Calculations on Pd5BiSb [P4/mmm, tetragonal] with r2SCAN yield a Pd 4d orbital occupancy per atom of 9.4, a centroid of the occupied Pd 4d PDOS (EF = 0) of -3.06 eV, a Bi 6s orbital occupancy per atom of 1.7, a centroid of the occupied Bi 6s PDOS (EF = 0) of -11.44 eV, a Bi 6p orbital occupancy per atom of 3.1 and a centroid of the occupied Bi 6p PDOS (EF = 0) of -4.21 eV.

Calculations on Rb3VS3 [P21/c, monoclinic] with r²SCAN+rVV10 yield a Rb 4p orbital occupancy per atom of 6.0, a Rb 4p-band center vs. VBM (occupied states) of -11.87 eV, a V 3d orbital occupancy per atom of 3.7, a V 3d-band center vs. VBM (occupied states) of -2.01 eV, a S 3p orbital occupancy per atom of 5.1 and a S 3p-band center vs. VBM (occupied states) of -2.80 eV.

With r2SCAN, we obtain for Ca6Ir2Ag [Immm, orthorhombic] an Ir 5d orbital occupancy per atom of 8.8, a centroid of the occupied Ir 5d PDOS (EF = 0) of -2.00 eV, an Ag 4d orbital occupancy per atom of 9.9 and a centroid of the occupied Ag 4d PDOS (EF = 0) of -4.77 eV.

With r²SCAN+rVV10, we obtain for C2HN3PbS [Pbca, orthorhombic] a N 2p orbital occupancy per atom of 3.5, a N 2p-band center vs. VBM (occupied states) of -5.12 eV, a H 1s orbital occupancy per atom of 0.7, a H 1s-band center vs. VBM (occupied states) of -7.88 eV, a S 3p orbital occupancy per atom of 4.4 and a S 3p-band center vs. VBM (occupied states) of -2.66 eV.

With r²SCAN+rVV10, we obtain for Rb4CePu3S8 [R-3m, rhombohedral] a Pu 5f orbital occupancy per atom of 5.3, a Pu 5f-band center vs. VBM (occupied states) of -1.08 eV, a S 3p orbital occupancy per atom of 4.8 and a S 3p-band center vs. VBM (occupied states) of -3.17 eV.

Calculations on rutile-like CoC4N6 with r2SCAN yield a Co 3d orbital occupancy per atom of 7.2, a Co 3d-band center vs. VBM (occupied states) of -2.01 eV, a C 2p orbital occupancy per atom of 1.9, a C 2p-band center vs. VBM (occupied states) of -4.99 eV, a N 2p orbital occupancy per atom of 3.6 and a N 2p-band center vs. VBM (occupied states) of -4.48 eV.

With r2SCAN, we obtain for Cu3ZnGe [P-1, triclinic] a Ge 4p orbital occupancy per atom of 3.4 and a centroid of the occupied Ge 4p PDOS (EF = 0) of -3.97 eV.

Calculations on TlAlF4 [P4/mmm, tetragonal] with r2SCAN yield a Tl 6s orbital occupancy per atom of 1.8, a Tl 6s-band center vs. VBM (occupied states) of -1.80 eV, a Tl 6p orbital occupancy per atom of 0.4, a Tl 6p-band center vs. VBM (occupied states) of -3.19 eV, an Al 3p orbital occupancy per atom of 0.5 and an Al 3p-band center vs. VBM (occupied states) of -4.76 eV.